Computed values

LiCa$_{2}$Mg$_{2}$AlN$_{4}$ [C2/m, monoclinic] was studied in r2SCAN, where its density equals 2.98 g/cm³ and its E$_{compound}$ − E$_{competing}$ phases equals 31 meV atom⁻¹. GeSbSe [Pnna, orthorhombic] was studied in r²SCAN + SOC, where its VB spin splitting equals 0.00 meV, its valence-band spin-splitting coefficient α equals 0.00 eV Å, its magnitude of the conduction-band spin splitting equals 0.00 meV and its SOC-induced spin-splitting parameter α (conduction band) equals 0.00 eV Å. Within r2SCAN, Cu2HfSeS2 [C2/m] is found to have a formation energy of -0.96 eV/atom. Within r2SCAN, an amorphous SiO$_{2}$/HfO$_{2}$ gate stack with 75% Ca–25% Sr oxide dipole layer (remark: a learned potential made the glass) is found to have a threshold-voltage change (ΔV$_{TH}$) of -0.994 V, a change in thickness on adding the layer of 2.14 Å and a ΔE per cation vs. crystalline oxide of -0.762 eV. Ta$_{2}$RuPtSn$_{2}$ [I$\bar{4}$2d, tetragonal] was studied in r2SCAN, where its elastic modulus c$_{11}$ equals 273 GPa, its elastic modulus c$_{12}$ equals 138 GPa, its elastic modulus c$_{13}$ equals 137 GPa, its elastic modulus c$_{33}$ equals 275 GPa, its elastic modulus c$_{44}$ equals 81.6 GPa and its elastic modulus c$_{66}$ equals 80.4 GPa. a film of PbTe(100) (Fm$\bar{3}$m) on Ba$_{2}$PCl(10$\bar{1}$4) (R$\bar{3}$m) was studied in r²SCAN+rVV10, where its W$_{sep}$ equals 0.88 J/m², its shortest distance across the interface equals 2.80 Å and its interface dipole Δ equals 1.88 eV. YHSe [P$\bar{6}$m2, hexagonal] was studied in r2SCAN, where its longitudinal e$_{max}$ equals 0.30 C/m², its maximum longitudinal piezoelectric coefficient d$_{33}$* equals 2.3 pC/N, its largest shear piezoelectric strain coefficient equals 4.7 pC/N, its magnitude of the piezoelectric charge constant under hydrostatic pressure equals 0.0 pC/N, its largest longitudinal piezoelectric voltage constant equals 19.7 mV m/N and its square of the maximum thickness-mode electromechanical coupling factor equals 0.4 %. Na3Y3NpS8 [R-3m] was studied in r2SCAN, where its maximum local spin magnetic moment μ$_{spin}$ within a sphere equals 2.93 Bohr magnetons.